DFT results

Task: estimate the r2SCAN+rVV10 result for PdSBrCl (P-1).
Answer: mean net atomic charge of Pd from Bader analysis 0.53 e, mean net atomic charge of S from Bader analysis -0.03 e, mean net atomic charge of Br from Bader analysis -0.04 e and mean net atomic charge of Cl from Bader analysis -0.46 e

Q: What does r2SCAN+rVV10 give for K2Pa2PuSe6 (#12)?
A: The mean net atomic charge of K from Bader analysis is 0.81 e, the mean net atomic charge of Pa from Bader analysis is 2.06 e, the mean net atomic charge of Pu from Bader analysis is 1.59 e and the mean net atomic charge of Se from Bader analysis is -1.22 e.

Task: estimate the r2SCAN+rVV10 result for Cs4HgSb2 (#166).
Answer: mean net atomic charge of Cs from Bader analysis 0.71 e, mean net atomic charge of Hg from Bader analysis -0.50 e and mean net atomic charge of Sb from Bader analysis -1.16 e

Task: estimate the r²SCAN result for CaZn2Ti8O19 (#1).
Answer: mean net atomic charge of Ca from Bader analysis 1.66 e, mean net atomic charge of Zn from Bader analysis 1.39 e, mean net atomic charge of Ti from Bader analysis 2.35 e and mean net atomic charge of O from Bader analysis -1.22 e

Q: What does r²SCAN give for hexagonal perovskite Ba3YbRu2O9?
A: The mean net atomic charge of Ba from Bader analysis is 1.61 e, the mean net atomic charge of Yb from Bader analysis is 2.08 e, the mean net atomic charge of Ru from Bader analysis is 1.94 e and the mean net atomic charge of O from Bader analysis is -1.20 e.

Q: What does r²SCAN give for RbSrBO3 (#194)?
A: The mean net atomic charge of Rb from Bader analysis is 0.83 e, the mean net atomic charge of Sr from Bader analysis is 1.63 e, the mean net atomic charge of B from Bader analysis is 2.39 e and the mean net atomic charge of O from Bader analysis is -1.62 e.

Task: estimate the r²SCAN result for Ca2Pt4GeSi3 (#115).
Answer: mean net atomic charge of Ca from Bader analysis 1.44 e, mean net atomic charge of Pt from Bader analysis -1.49 e, mean net atomic charge of Ge from Bader analysis 0.40 e and mean net atomic charge of Si from Bader analysis 0.89 e

Q: What does r²SCAN give for ScAg2Bi (P4/mmm)?
A: The mean net atomic charge of Sc from Bader analysis is 1.50 e, the mean net atomic charge of Ag from Bader analysis is -0.37 e and the mean net atomic charge of Bi from Bader analysis is -0.77 e.

Q: What does r2SCAN+rVV10 give for C22H24S2 (#2)?
A: The mean net atomic charge of C from Bader analysis is -0.03 e, the mean net atomic charge of H from Bader analysis is 0.01 e and the mean net atomic charge of S from Bader analysis is 0.21 e.

Q: What does r2SCAN+U give for Sr3MgMn2O7 (#25)?
A: The mean net atomic charge of Sr from Bader analysis is 1.58 e, the mean net atomic charge of Mg from Bader analysis is 1.74 e, the mean net atomic charge of Mn from Bader analysis is 1.73 e and the mean net atomic charge of O from Bader analysis is -1.42 e.

Task: estimate the r2SCAN+rVV10 result for C3H15Mo3N3S4 (#2).
Answer: mean net atomic charge of N from Bader analysis -1.14 e, mean net atomic charge of H from Bader analysis 0.18 e, mean net atomic charge of Mo from Bader analysis 1.14 e, mean net atomic charge of C from Bader analysis 0.30 e and mean net atomic charge of S from Bader analysis -0.91 e

Q: What does r²SCAN give for ThCoSn (#189)?
A: The mean net atomic charge of Th from Bader analysis is 1.45 e, the mean net atomic charge of Co from Bader analysis is -0.95 e and the mean net atomic charge of Sn from Bader analysis is -0.51 e.

Task: estimate the r²SCAN result for La5Ni2Si (I4/mcm).
Answer: mean net atomic charge of La from Bader analysis 0.97 e, mean net atomic charge of Ni from Bader analysis -1.45 e and mean net atomic charge of Si from Bader analysis -1.94 e

Q: What does r2SCAN+rVV10 give for Ag3Sc3TiTe8 (#166)?
A: The mean net atomic charge of Ag from Bader analysis is 0.32 e, the mean net atomic charge of Sc from Bader analysis is 1.67 e, the mean net atomic charge of Ti from Bader analysis is 1.57 e and the mean net atomic charge of Te from Bader analysis is -0.94 e.

Task: estimate the r²SCAN result for HfTi6Bi (#38).
Answer: mean net atomic charge of Hf from Bader analysis -0.22 e, mean net atomic charge of Ti from Bader analysis 0.28 e and mean net atomic charge of Bi from Bader analysis -1.49 e

Task: estimate the r²SCAN result for Ni2ZnSi (#123).
Answer: mean net atomic charge of Ni from Bader analysis -0.44 e, mean net atomic charge of Zn from Bader analysis 0.25 e and mean net atomic charge of Si from Bader analysis 0.63 e

Q: What does r²SCAN give for ZrPd6Al5 (Cmmm)?
A: The mean net atomic charge of Zr from Bader analysis is 1.71 e, the mean net atomic charge of Pd from Bader analysis is -1.64 e and the mean net atomic charge of Al from Bader analysis is 1.63 e.

Q: What does r²SCAN give for Na3TbEr2O6 (#12)?
A: The mean net atomic charge of Na from Bader analysis is 0.86 e, the mean net atomic charge of Tb from Bader analysis is 2.09 e, the mean net atomic charge of Er from Bader analysis is 2.11 e and the mean net atomic charge of O from Bader analysis is -1.48 e.

Task: estimate the r²SCAN result for Sr2CaAg3 (#164).
Answer: mean net atomic charge of Sr from Bader analysis 1.29 e, mean net atomic charge of Ca from Bader analysis 1.33 e and mean net atomic charge of Ag from Bader analysis -1.30 e

Task: estimate the r²SCAN result for LaSc2 (#12).
Answer: mean net atomic charge of La from Bader analysis -0.01 e and mean net atomic charge of Sc from Bader analysis 0.09 e

Task: estimate the r2SCAN+rVV10 result for RbPt2Se3 (#166).
Answer: mean net atomic charge of Rb from Bader analysis 0.81 e, mean net atomic charge of Pt from Bader analysis 0.00 e and mean net atomic charge of Se from Bader analysis -0.27 e

Task: estimate the r2SCAN+rVV10 result for BaYTe2F (#123).
Answer: mean net atomic charge of Ba from Bader analysis 1.46 e, mean net atomic charge of Y from Bader analysis 2.05 e, mean net atomic charge of Te from Bader analysis -1.33 e and mean net atomic charge of F from Bader analysis -0.85 e

Q: What does r²SCAN give for RuPt2Au (#166)?
A: The mean net atomic charge of Ru from Bader analysis is 0.34 e, the mean net atomic charge of Pt from Bader analysis is -0.16 e and the mean net atomic charge of Au from Bader analysis is -0.01 e.

Task: estimate the r2SCAN+rVV10 result for NaMnBi (P4/nmm).
Answer: mean net atomic charge of Na from Bader analysis 0.82 e, mean net atomic charge of Mn from Bader analysis 0.56 e and mean net atomic charge of Bi from Bader analysis -1.38 e

Q: What does r²SCAN give for LaYNiPt (Amm2)?
A: The mean net atomic charge of La from Bader analysis is 1.29 e, the mean net atomic charge of Y from Bader analysis is 1.65 e, the mean net atomic charge of Ni from Bader analysis is -1.11 e and the mean net atomic charge of Pt from Bader analysis is -1.83 e.

Q: What does r²SCAN give for SrO2 (#15)?
A: The mean net atomic charge of Sr from Bader analysis is 1.63 e and the mean net atomic charge of O from Bader analysis is -0.81 e.

Task: estimate the r2SCAN+rVV10 result for Ba2U3S8 (C2/m).
Answer: mean net atomic charge of Ba from Bader analysis 1.54 e, mean net atomic charge of U from Bader analysis 2.11 e and mean net atomic charge of S from Bader analysis -1.18 e

Q: What does r2SCAN+rVV10 give for CsTlTe (#12)?
A: The mean net atomic charge of Cs from Bader analysis is 0.76 e, the mean net atomic charge of Tl from Bader analysis is 0.22 e and the mean net atomic charge of Te from Bader analysis is -0.98 e.

Task: estimate the r2SCAN+U result for VPO4 (Pnma).
Answer: mean net atomic charge of V from Bader analysis 2.04 e, mean net atomic charge of P from Bader analysis 3.89 e and mean net atomic charge of O from Bader analysis -1.48 e

Q: What does r²SCAN give for Sc4Ga5Al (#83)?
A: The mean net atomic charge of Sc from Bader analysis is 1.47 e, the mean net atomic charge of Ga from Bader analysis is -1.30 e and the mean net atomic charge of Al from Bader analysis is 0.59 e.

Q: What does r2SCAN+rVV10 give for RaN (#12)?
A: The mean net atomic charge of Ra from Bader analysis is 1.27 e and the mean net atomic charge of N from Bader analysis is -1.27 e.

Q: What does r2SCAN+rVV10 give for RbLiHg2Br6 (#1)?
A: The mean net atomic charge of Rb from Bader analysis is 0.86 e, the mean net atomic charge of Li from Bader analysis is 0.91 e, the mean net atomic charge of Hg from Bader analysis is 0.72 e and the mean net atomic charge of Br from Bader analysis is -0.54 e.